Calculated properties

Formula  Space group  Method  Result
monoclinic Cd3HgBeSTe4  Pm  DFT (PBEsol)  cell volume (20 atoms) 595.5 Å³
LiLu2RuO6  P21/c  HISS  conventional cell volume 217.0 Å³; number of atoms in the cell 20
hexagonal SrCa4InAl5  P-6m2  r2SCAN meta-GGA  volume of the unit cell 290.2 Å³; number of atoms in the cell 11
tetragonal Ag2AuIn  P4/mmm  DFT-LDA  unit cell volume 68.85 Å³; number of atoms in the cell 4
cubic Na3CeF8  Pm-3m  r2SCAN meta-GGA  conventional cell volume 160.9 Å³; number of atoms in the cell 12
monoclinic Pb3Zn4Te7  Cm  HSE06 hybrid DFT  unit cell volume (28 atoms) 997.8 Å³
hexagonal Ti4SiN3  P63/mmc  r2SCAN meta-GGA  unit cell volume (Z = 2) 174.2 Å³
β-trimagnesium diarsenide  P-3m1  r2SCAN meta-GGA  unit cell volume (Z = 1) 105.9 Å³
Mo3Co3SnGeSi2  Pm  DFT (PBEsol)  cell volume V 143.5 Å³; number of atoms in the cell 10; volume per atom 14.35 Å³
trigonal W2S3Se  P3m1  PET-OMat-S+D3(BJ) (machine-learned potential)  cell volume V 109.1 Å³; number of formula units Z 1; volume per atom 18.19 Å³
cubic Ta2WOs  Fm-3m  PET-OMat-S (machine-learned potential)  unit-cell volume 265.2 Å³; number of formula units Z 4
orthorhombic SrGa2Al  Pnma  r2SCAN meta-GGA  cell volume (16 atoms) 364.8 Å³
Sr2Pt5Ge3  Ibam  r2SCAN meta-GGA  unit cell volume (Z = 4) 796.0 Å³
monoclinic AgFeF5  C2/c  r²SCAN+U  volume of the unit cell 391.2 Å³; number of formula units Z 4
triclinic Li6MnV3(PO4)6  P1  r²SCAN+U  unit cell volume 455.2 Å³; number of atoms in the cell 40
tetragonal Ba5Nb2Pd4  P4/mmm  DFT (PBEsol)  cell volume V (Z = 1) 363.2 Å³
tetragonal Al4P2AsSb  I-4  GFN1-xTB (tight binding)  unit cell volume 353.8 Å³; number of formula units Z 2; volume per atom 22.11 Å³
Co2B  I4/mcm  DFT-LDA  unit-cell volume 97.46 Å³; number of formula units Z 4; volume per atom 8.121 Å³
trigonal Ca2YSe3  P-3m1  r²SCAN+D3(BJ)-ATM  unit cell volume (Z = 1) 148.6 Å³
trigonal barium hydride nitride  P-3m1  r²SCAN+rVV10  cell volume (Z = 1) 90.00 Å³
tetragonal Hf4IrAs  P4/mcc  r²SCAN+rVV10  unit cell volume (Z = 2) 231.2 Å³
hexagonal B4N3P  P-6m2  PET-MAD-S 1.6+D3(BJ) (machine-learned potential)  conventional cell volume 91.21 Å³; number of formula units Z 1
tetragonal TaZr2TiN4  P4/mmm  r2SCAN meta-GGA  volume of the conventional unit cell 88.80 Å³; number of atoms in the cell 8
monoclinic InGaAlAs3  Cm  DFT (PBEsol)  cell volume V (12 atoms) 293.6 Å³; volume per atom 24.47 Å³
triclinic C20H8Br2Mn2O8S2  P-1  DFT-LDA  unit-cell volume (42 atoms) 511.5 Å³
monoclinic In2GaAlSb3As  Cm  DFT (PBEsol)  unit cell volume 479.3 Å³; number of formula units Z 2
Ba2GeSe2S2  P21/m  DFT (PBEsol)  unit-cell volume (14 atoms) 394.0 Å³; volume per atom 28.14 Å³
orthorhombic InGa4Sb5  Imm2  HSEsol  conventional cell volume 582.9 Å³; number of atoms in the cell 20
tetragonal Ba2TeSe  P4/mmm  SCAN0  unit cell volume 138.1 Å³; number of formula units Z 1
tetragonal La3ZnN  P4/mmm  r2SCAN meta-GGA  unit cell volume 122.6 Å³; number of formula units Z 1
orthorhombic Ti2NbTa2C5  Imm2  r2SCAN meta-GGA  conventional cell volume (20 atoms) 216.1 Å³; volume per atom 10.80 Å³
MgTaRhIr  I-4m2  r2SCAN meta-GGA  cell volume 122.4 Å³; number of formula units Z 2; volume per atom 15.30 Å³